Computed values

When Zn2SnPbAs2Sb2 (space group P1) is calculated with PET-OMAD-S (machine-learned potential), the G_Hill is 19.13 GPa, the E_VRH is 50.60 GPa, the highest zone-center phonon frequency of the computed cell is 238.4 cm-1, the relative energy vs. C2 ordering is 12.84 meV per atom, the isotropic Poisson ratio (VRH) is 0.323 and the longitudinal wave speed cL in a polycrystal is 3.437 km/s.